First-principles data

Compound	Space group	Case	Method	Remark	Result
TiNiRhCu	F-43m	-	r2SCAN	-	nearest neighbours (Ni–Cu) 2.55 Å; nearest neighbours (Ti–Ni) 2.55 Å; nearest neighbours (Ti–Rh) 2.55 Å
YbAg	Pm-3m	(111) surface, ending in half a plane of Ag over Yb	r2SCAN	-	outer atoms move out from slab middle (Ag) -0.36 Å
Lu2Ge2O7	P41212	(101) surface	r2SCAN	-	surface energy 1.40 J/m²
MgNb2O6	Pbcn	O vacancy, site 8d at 0.08 0.12 0.59	HSE06	further charges may be stable	emission width at 300 K (hole capture at charge +1) 0.76 eV
Rb2BaNp2S7	I4/mmm	-	r2SCAN+rVV10	-	energy above hull 96 meV/atom; cohesive energy 4.62 eV/atom; density 4.70 g/cm³; formation energy with spin-orbit coupling -1.677 eV/atom
Li2Tl2SSe3	C2	-	MACE-MPA-0+D3(BJ) (machine-learned potential)	-	volume 25.6 Å³ per atom
bilayer HfS3	-	-	r2SCAN+rVV10	this method failed a lab check: work of separation	work of separation 0.33 J/m²
Cs2NaInCl4	P2/m	-	SevenNet-l3i5 (machine-learned potential)	-	shear modulus (Hill average) 5.63 GPa; Young's modulus (Hill average) 15.15 GPa; Poisson's ratio (Hill average) 0.345; longitudinal speed of sound in a polycrystal 2.753 km/s; transverse speed of sound in a polycrystal 1.338 km/s; elastic Debye temperature 135.6 K